Simulation summary

At the DFT-PBEsol level, CaY3 (P-6m2, #187) shows a unit-cell volume (4 atoms) of 131.8 Å³.
At the r²SCAN+rVV10 level, MoTeO5 (P21, #4) shows a unit-cell volume (14 atoms) of 204.8 Å³ and a volume per atom of 14.63 Å³.
According to DFT-PBEsol, Zn2ZrGe2 (Cmcm, #63) has a unit-cell volume (20 atoms) of 323.1 Å³ and a volume per atom of 16.15 Å³.
At the DFT-r2SCAN level, Mg2NiN2 (C2/m, #12) shows a unit-cell volume (Z = 4) of 240.2 Å³ and a volume per atom of 12.01 Å³.
According to PBE+U, K4CoO3 (Cc) has a unit-cell volume (32 atoms) of 677.4 Å³.
According to DFT-r2SCAN, TaSn2 (I4/mcm) has a unit-cell volume (12 atoms) of 267.6 Å³.
At the DFT-r2SCAN level, cubic SrTiO3 (Pm-3m, #221) shows a unit-cell volume of 59.97 Å³, a number of formula units Z of 1 and a volume per atom of 11.99 Å³.
According to rVV10, C56H62Si2 (P-1, #2) has a unit-cell volume (120 atoms) of 1074 Å³ and a volume per atom of 8.947 Å³.
According to SevenNet-l3i5 (machine-learned potential), In2GaAl3N6 (P31m, #157) has a unit-cell volume (Z = 1) of 150.1 Å³.
According to r²SCAN+rVV10, NpOBr (R-3m) has a unit-cell volume (hexagonal axes) of 410.4 Å³ and a number of formula units Z of 6.
At the DFT-PBEsol level, Sr2N (R-3m, #166) shows a unit-cell volume (hexagonal axes, 9 atoms) of 257.1 Å³.
At the DFT-r2SCAN level, BaMg6Si2As2 (I4/mmm, #139) shows a unit-cell volume (Z = 2) of 513.9 Å³ and a volume per atom of 23.36 Å³.
At the EAM (force field) level, ZrFeCo4 (F-43m, #216) shows a unit-cell volume of 301.3 Å³ and a number of atoms in the cell of 24.
According to DFT-r2SCAN, CsRuAgH6 (Cm, #8) has a unit-cell volume (Z = 2) of 236.0 Å³.
According to DFT-r2SCAN, Cs2Pd (P63/mmc) has a unit-cell volume (Z = 2) of 247.7 Å³.
According to r²SCAN+U, BeCo(SeO3)2 (C2, #5) has a unit-cell volume of 510.8 Å³ and a number of formula units Z of 4.